Simulation summary

Within r2SCAN+U, triclinic iron(II) molybdate (FeMoO4) [No. 2] (face: (0 1 0)) is found to have an overpotential for water oxidation to O₂ of 1.22 V, a reaction Gibbs energy ΔG of the OH-to-O step of 1.14 eV and a ΔG_OH* of 0.81 eV.